First-principles data

compound & space group & method & surface ionisation energy [eV] \\
\hline
Ba2Si(001) slab & No. 62 & r²SCAN & 1.97 \\